{"formula": "CrRhBr6", "sg": "#5", "xc": "r2SCAN+U+rVV10", "constant-volume heat capacity (Cv, 50 K) [J/(mol K)]": 70.4, "constant-volume heat capacity (Cv, 100 K) [J/(mol K)]": 134.4, "constant-volume heat capacity (Cv, 200 K) [J/(mol K)]": 177.6, "constant-volume heat capacity (Cv, 298 K) [J/(mol K)]": 188.8, "constant-volume heat capacity (Cv, 600 K) [J/(mol K)]": 196.8, "constant-volume heat capacity (Cv, 1000 K) [J/(mol K)]": 198.4}
{"formula": "Ag3SbF12", "sg": "#2", "xc": "r2SCAN", "constant-volume heat capacity (Cv, 50 K) [J/(mol K)]": 101, "constant-volume heat capacity (Cv, 100 K) [J/(mol K)]": 195, "constant-volume heat capacity (Cv, 200 K) [J/(mol K)]": 294, "constant-volume heat capacity (Cv, 298 K) [J/(mol K)]": 339, "constant-volume heat capacity (Cv, 600 K) [J/(mol K)]": 381, "constant-volume heat capacity (Cv, 1000 K) [J/(mol K)]": 392}
{"formula": "CaFe2O4-type BaLa2O4", "xc": "r2SCAN", "constant-volume heat capacity (Cv, 50 K) [J/(mol K)]": 41.3, "constant-volume heat capacity (Cv, 100 K) [J/(mol K)]": 89.6, "constant-volume heat capacity (Cv, 200 K) [J/(mol K)]": 137.9, "constant-volume heat capacity (Cv, 298 K) [J/(mol K)]": 155.4, "constant-volume heat capacity (Cv, 600 K) [J/(mol K)]": 169.4, "constant-volume heat capacity (Cv, 1000 K) [J/(mol K)]": 172.9}
{"formula": "NdAg2Ge2", "sg": "#139", "xc": "r2SCAN", "constant-volume heat capacity (Cv, 50 K) [J/(mol K)]": 56.0, "constant-volume heat capacity (Cv, 100 K) [J/(mol K)]": 95.5, "constant-volume heat capacity (Cv, 200 K) [J/(mol K)]": 115.5, "constant-volume heat capacity (Cv, 298 K) [J/(mol K)]": 120.5, "constant-volume heat capacity (Cv, 600 K) [J/(mol K)]": 123.5, "constant-volume heat capacity (Cv, 1000 K) [J/(mol K)]": 124.5}
{"formula": "rhodium oxyhydroxide (RhO(OH))", "sg": "#31", "xc": "r2SCAN", "constant-volume heat capacity (Cv, 50 K) [J/(mol K)]": 3.6, "constant-volume heat capacity (Cv, 100 K) [J/(mol K)]": 15.2, "constant-volume heat capacity (Cv, 200 K) [J/(mol K)]": 38.0, "constant-volume heat capacity (Cv, 298 K) [J/(mol K)]": 53.6, "constant-volume heat capacity (Cv, 600 K) [J/(mol K)]": 76.8, "constant-volume heat capacity (Cv, 1000 K) [J/(mol K)]": 88.8}
{"formula": "Rb6MgS4", "sg": "#186", "xc": "r2SCAN+rVV10", "constant-volume heat capacity (Cv, 50 K) [J/(mol K)]": 128, "constant-volume heat capacity (Cv, 100 K) [J/(mol K)]": 205, "constant-volume heat capacity (Cv, 200 K) [J/(mol K)]": 251, "constant-volume heat capacity (Cv, 298 K) [J/(mol K)]": 263, "constant-volume heat capacity (Cv, 600 K) [J/(mol K)]": 272, "constant-volume heat capacity (Cv, 1000 K) [J/(mol K)]": 273}
{"formula": "Cu2ZnO4", "sg": "R3m", "xc": "r2SCAN", "constant-volume heat capacity (Cv, 50 K) [J/(mol K)]": 15.4, "constant-volume heat capacity (Cv, 100 K) [J/(mol K)]": 51.1, "constant-volume heat capacity (Cv, 200 K) [J/(mol K)]": 109.2, "constant-volume heat capacity (Cv, 298 K) [J/(mol K)]": 137.9, "constant-volume heat capacity (Cv, 600 K) [J/(mol K)]": 163.8, "constant-volume heat capacity (Cv, 1000 K) [J/(mol K)]": 170.8}
{"formula": "CuCrHfS4", "sg": "#8", "xc": "r2SCAN", "constant-volume heat capacity (Cv, 50 K) [J/(mol K)]": 38.5, "constant-volume heat capacity (Cv, 100 K) [J/(mol K)]": 88.2, "constant-volume heat capacity (Cv, 200 K) [J/(mol K)]": 140.0, "constant-volume heat capacity (Cv, 298 K) [J/(mol K)]": 157.5, "constant-volume heat capacity (Cv, 600 K) [J/(mol K)]": 170.1, "constant-volume heat capacity (Cv, 1000 K) [J/(mol K)]": 172.9}